First-principles data

[r2SCAN+rVV10] TiGeNbTe4 (P1, triclinic): unit cell volume (14 atoms) = 369.5 Å³
[AM05] MgFeF6 (R-3, rhombohedral) (remark: doubtful): unit cell volume (hexagonal axes) = 277.8 Å³, number of atoms in the cell = 24, volume per atom = 11.58 Å³
[r2SCAN meta-GGA] Zn2PN3 (Cc, monoclinic): unit cell volume (24 atoms) = 249.6 Å³
[r2SCAN meta-GGA] Sr6CuAg2 (C2/m, monoclinic): cell volume V = 711.0 Å³, number of atoms in the cell = 18
[DFT (PBEsol)] AgAl (P4/mmm, tetragonal): unit-cell volume (8 atoms) = 130.8 Å³
[rev-vdW-DF2] OsN2Br2 (Immm): volume of the unit cell (Z = 2) = 207.1 Å³
[r2SCAN meta-GGA] tetragonal SrHfO3 (I4/mcm, tetragonal): conventional cell volume = 273.6 Å³, number of atoms in the cell = 20
[r2SCAN meta-GGA] La2Mn2Co13Br2 (P321, trigonal): volume of the unit cell = 323.6 Å³, number of atoms in the cell = 19